DFT results

Task: estimate the HSE06 hybrid DFT result for Tl2SnSb2S6 (P-3).
Answer: calculated VBM–CBM gap 1.7 eV

Task: estimate the r2SCAN+U result for CsMn3O6 (C2).
Answer: electron DOS effective mass 3.4 m0, electron effective density of states (Nc) at room temperature 1.6e+20 cm^-3, ΔE to next CB (same spin) 0.16 eV, hole effective mass 24 m0, density of states effective mass of holes 23 m0 and NV (300 K) 2.7e+21 cm^-3

Task: estimate the r2SCAN meta-GGA result for YSc2Mg2 (Cmcm).
Answer: number of interstitial electrons per formula unit 0.25

Task: estimate the r2SCAN meta-GGA result for Ta4GaC2 (Cmcm).
Answer: interband imaginary permittivity ε″ at 3 eV 14 and interband imaginary permittivity ε″ at 5 eV 11

Q: What does r2SCAN meta-GGA give for Y3Ni8Sn (R3m)?
A: The total spin magnetic moment with spin-orbit coupling is 0.22 μB per formula unit.

Task: estimate the r2SCAN+rVV10 shifted to the HSE06 gap result for Rb4ZrS4 (P42/nmc).
Answer: refractive index n (λ → ∞) 1.90, high-frequency dielectric constant 3.62, index of refraction n for 589 nm light 1.98, long-wavelength birefringence 0.014, optical birefringence at 589 nm 0.017 and Abbe number Vd 17

Task: estimate the r2SCAN+rVV10 with HSE06 band edges result for Zr incorporated on the In sublattice (ZrIn) in indium tribromide (R-3).
Answer: PL FWHM (300 K, hole capture, initial charge 0) 0.38 eV

Q: What does r2SCAN meta-GGA give for Cs4CaMg3F12 (R-3m)?
A: The centroid of the Cs-projected phonon DOS is 72 cm⁻¹, the centroid of the Ca-projected phonon DOS is 234 cm⁻¹, the centroid of the Mg-projected phonon DOS is 348 cm⁻¹ and the centroid of the F-projected phonon DOS is 253 cm⁻¹.